Computed values

Ta5Nb3Au2 intermetallic (space group Amm2, no. 38); r2SCAN+SOC; density of states within about 0.4 eV of the Fermi level: 0.930 states/eV per atom
molybdenum tantalum sulfide (MoTaS4) (space group Pmmn, no. 59); r2SCAN+SOC; density of states within about 0.4 eV of the Fermi level: 0.423 states/eV per atom